PbPtF6 (No. 166), (11-20) facet, outermost layer 2 F, subsurface PbPtF2 | r2SCAN meta-GGA | E − E_VBM of occupied surface states 0.37 eV | directionally averaged tensile surface stress 0.8 N/m
Cs3Sn2Cl7 (No. 139) | HSE06 hybrid DFT | calculated minimum vertical gap between the valence and conduction bands 1.74 eV | calculated band-gap energy (incl. SOC) 1.52 eV | calculated lowest direct energy gap with spin–orbit effects 1.52 eV
orthorhombic CsPbBr3, uniaxial strain ε = -0.8% along [010] | PET-MAD-S 1.6 (machine-learned potential) | strain energy 0.153 meV/atom | stress along the uniaxial loading direction (positive for tension) -0.156 GPa
Rb2CaBr4 (No. 139) | rMS-RPBEl | formation energy -1.93 eV/atom